At the r2SCAN meta-GGA level, KTe3O6F (No. 148) shows a vibrational contribution to the free energy at 50 K of 55 meV/atom, a vibrational contribution to the free energy at 100 K of 52 meV/atom, a vibrational contribution to the free energy at 200 K of 38 meV/atom, a vibrational contribution to the free energy at 298 K of 15 meV/atom, a vibrational contribution to the free energy at 600 K of -93 meV/atom and a vibrational contribution to the free energy at 1000 K of -291 meV/atom.